Computed values

We ran HSE06 on LaYSbTe (R3m) and found that its volume of the unit cell (hexagonal axes) is 380.9 Å³ and its number of atoms in the cell is 12.
We ran r²SCAN on Fe2Ge2Se7 (C2) and found that its volume of the conventional unit cell is 577.7 Å³, its number of formula units Z is 2 and its volume per atom is 26.26 Å³.